First-principles data

When V(Al) in AlGaS4Sr [No. 125] (in the growth that favours it most) is calculated with r²SCAN with HSE06 band edges (remark: further charges may be stable), the formation energy (charge +3, Fermi level at VBM) is -0.07 eV, the formation energy (charge +2, Fermi level at VBM) is 0.07 eV, the formation energy (charge +1, Fermi level at VBM) is 0.81 eV, the formation energy (charge 0, Fermi level at VBM) is 2.54 eV, the formation energy (charge -1, Fermi level at VBM) is 4.10 eV and the formation energy (charge -2, Fermi level at VBM) is 6.25 eV. We ran r²SCAN with HSE06 band edges on As on P's site in marcasite-type RuP2 [Pnnm] (in the growth that favours it most) and found that its formation energy (charge +2, Fermi level at VBM) is 1.00 eV and its formation energy (charge 0, Fermi level at VBM) is 0.10 eV. We ran r²SCAN with HSE06 band edges on V(P) in orthorhombic CdP2 (site 4a at 0.01 0.73 0.15, in the growth that favours it most) and found that its formation energy (charge +2, Fermi level at VBM) is 1.54 eV, its formation energy (charge +1, Fermi level at VBM) is 1.06 eV, its formation energy (charge 0, Fermi level at VBM) is 1.98 eV, its formation energy (charge -1, Fermi level at VBM) is 3.06 eV, its formation energy (charge -2, Fermi level at VBM) is 4.97 eV and its formation energy (charge -3, Fermi level at VBM) is 7.02 eV. When S(i) in Mg3S2Se [No. 71] (in the growth that favours it most) is calculated with r²SCAN with HSE06 band edges, the formation energy (charge +2, Fermi level at VBM) is 1.83 eV, the formation energy (charge +1, Fermi level at VBM) is 1.80 eV, the formation energy (charge 0, Fermi level at VBM) is 2.42 eV and the formation energy (charge -1, Fermi level at VBM) is 6.52 eV.